Simulation summary

Crystal; Space group; System; Theory; n-type Seebeck coefficient S (10¹⁹ cm⁻³, 600 K, AMSET) [μV K⁻¹]
InNaSe2; No. 166; temperature: 600, carriers: electrons, doping: 19; AMSET in r2SCAN with spin-orbit coupling; -355